Simulation summary

K₂InBiI₆ [R3] by r2SCAN => unit cell volume (hexagonal axes) 1422 Å³, number of formula units Z 3
Zn(IO₃)₂ [P2₁] by r²SCAN+rVV10 => unit cell volume (18 atoms) 256.1 Å³
Li₂SbAsO₆ [R3] by r2SCAN => cell volume (hexagonal axes) 310.5 Å³, number of formula units Z 3
NbV₃O₁₀ [P-4m2] by r²SCAN+rVV10 => cell volume V (Z = 1) 179.5 Å³